First-principles data

intermetallic BaNi<sub>2</sub>Ga<sub>2</sub> (C2/m, monoclinic) | optB86b-vdW | volume of the conventional unit cell 200.8 Å³ | number of formula units Z 2
PbGeSiO6 (P2) | SevenNet-l3i5 (machine-learned potential) | volume of the conventional unit cell (9 atoms) 165.1 Å³